Computed values

G0W0 with spin-orbit coupling gives NaAlPo2 [I4/mcm] a calculated energy gap of 1.41 eV.